DFT results

* orthorhombic ordered Ba0.5Sr0.5Al in Cmcm: r2SCAN+rVV10 layer thickness between outermost nuclei 4.82 Å, layer spacing in the crystal 8.88 Å, shortest contact between layers 4.74 Å
* tetragonal K2BaUF8 in I-4m2: HSE calculated band gap 3.5 eV
* Pt6InGa in P4/mmm: r²SCAN shear modulus 70.8 GPa, Young's modulus 192 GPa, Poisson ratio 0.36, density 18.1 g/cm³, hydrostatic bulk modulus 229 GPa, universal anisotropy index 0.38
* monoclinic BaBi2S3O3 in Cm: evGW@r2SCAN calculated band gap 1.8 eV
* Ba4TiP4 in P42/nmc: r2SCAN+rVV10 shifted to the HSE06 gap calculated onset above band gap 0.13 eV, onset of direct absorption at 10 per μm 1.89 eV, direct absorption at 589 nm 15 per μm, efficiency of an ideal solar cell 0.5 μm thick by direct absorption 28.8 %
* cobalt triantimonide (110) [Im-3] on a CdZnTe2 (100) [P-4m2] [zincblende (110)] substrate: r2SCAN+rVV10 shortest distance across 2.48 Å
* gamma-AgI: r2SCAN+rVV10 and r2SCAN largest shear thickness coupling k2 12.6 %, largest clamped film e31f 0.31 C/m², largest harvesting figure 1.7 GPa
* rhombohedral ordered Mg0.5Cd0.5O in R3m: r²SCAN largest shear thickness coupling k2 16.9 %, largest clamped film e31f 1.00 C/m², largest harvesting figure 13.1 GPa
* Ra3MnSn2O9 in P-3m1: r2SCAN+U electrons per atom (filled shells, O 2p) 5.2, band centre from the valence band top (filled shells, O 2p) -1.72 eV
* tetragonal La4Co3Al16 in P4/mmm: r²SCAN unscreened plasma energy of free electrons 2.46 eV, least unscreened plasma energy over polarisations 1.23 eV, lowest plasmon 14.66 eV, sunlight absorbed by an opaque piece 43 %, daylight through a 10 nm film 17 %, width of hyperbolic range 0.00 eV
* CaHPO3·H2O in P21/c: r2SCAN+rVV10 elastic constant (C11) 57.4 GPa, elastic constant (C12) 24.8 GPa, elastic constant (C13) 43.8 GPa, elastic constant (C22) 115 GPa, elastic constant (C23) 34.5 GPa, elastic constant (C33) 108 GPa
* cubic RuTe2, 3 GPa: r²SCAN bulk modulus 136 GPa
* tantalum digermanide (0001) [P6222] on a MgB9N (0001) [R-3m] substrate: r2SCAN+rVV10 (remark: this method failed a lab check: work of separation) work of separation 2.82 J/m²
* tetragonal TiSnS4 in I-4: TASK hole mass (harmonic mean over directions) 1.054 m_e
* SrTi8NbGa26AlO5 in I4mm: r²SCAN density 6.68 g/cm³, energy above competing phases 91 meV/atom, cohesive energy 4.14 eV/atom, states at Fermi level 0.27 per eV per atom
* NiSi3 in contact with a-Al2O3: r2SCAN with HSE06 band edges (remark: a learned potential made the glass; doubtful) hole barrier 4.344 eV